Computed values

Ba2 O6 Os1 Pr1 [Fm-3m]
functional: HSE06
remark: 4f levels left out
theoretical smallest direct gap: 2.13 eV

AgBr5 [P21/m]
functional: HSE06
theoretical smallest direct gap: 2.66 eV
theoretical band gap including spin-orbit coupling: 2.37 eV